compound, space group, case, theory, result
Ni3Se5O, R3, -, rVV10, average DOS within approximately ±0.4 eV of the Fermi level 0.555 states/eV per atom; GH 23.26 GPa; Hill Young's modulus EH 61.43 GPa; Γ-point frequency of the computational cell's topmost phonon branch 363.9 cm-1; Poisson's ratio from the Hill-averaged bulk and shear moduli 0.321
CaTi2O4-type magnesium aluminate, -, -, r2SCAN, Fröhlich coupling constant α for electrons 1.95; electron polaron binding energy 182 meV; conduction-band polaron mass 0.56 m_e; αh 5.09; hole polaron binding energy 493 meV; average longitudinal optical (LO) phonon energy 91 meV
RbSeH·H₂O, No. 36, -, r²SCAN+rVV10, enthalpy of formation -0.93 eV atom⁻¹
Cs₂LiAgF₆, No. 164, -, r2SCAN, μ0M 0.13 T
"Si₀.₂₅Ge₀.₇₅–Si₀.₅Ge₀.₅ heterointerface, pseudomorphic on Si₀.₂₅Ge₀.₇₅(001)", -, -, HSE06 with spin–orbit coupling, conduction band offset (Si₀.₅Ge₀.₅ relative to Si₀.₂₅Ge₀.₇₅) -0.258 eV; valence band offset (Si₀.₂₅Ge₀.₇₅ relative to Si₀.₅Ge₀.₅) 0.159 eV; calculated bandgap of Si₀.₂₅Ge₀.₇₅ 0.925 eV; calculated bandgap of Si₀.₅Ge₀.₅ 0.826 eV
HgGaAlSiAs₄, No. 82, "temperature: 300, grain: 50", HSE06, "4-phonon scattering normalised by total scattering for heat-transporting modes at room temperature (phonon Boltzmann equation, HSE06 hybrid DFT) 16.2 %; Λ50 at room temperature (phonon BTE, HSE06) 258.5 nm; fraction of bulk lattice thermal conductivity retained at a grain size of 50 nm at room temperature (HSE06) 33 %"
CsRb₂Al₃F₁₂, No. 166, -, r2SCAN, in-plane (ab) hole effective mass 7.0 m_e; c-axis hole effective mass 11 m_e
L10 PtZn, P4/mmm, -, r2SCAN, Pt 5d electron count per atom (filled states) 9.3; EF-referenced center of mass of the occupied Pt 5d partial DOS -3.48 eV; Zn 3d electron count per atom (filled states) 10; EF-referenced center of mass of the occupied Zn 3d partial DOS -7.52 eV